Simulation summary

When BaMnN3 (Cmcm) is calculated with r²SCAN, the cell volume (Z = 4) is 292.9 Å³. We ran r²SCAN on TiPd2Cd (Fm-3m) and found that its cell volume V is 258.4 Å³, its number of atoms in the cell is 16 and its volume per atom is 16.15 Å³.